Computed values

PtNiZr4 (I422) by DFT (r2SCAN) => unit cell volume (Z = 2) 232.2 Å³, volume per atom 19.35 Å³
ilmenite-type MnZnO3 by r2SCAN+rVV10 => volume of the unit cell (hexagonal axes, Z = 6) 289.8 Å³, volume per atom 9.660 Å³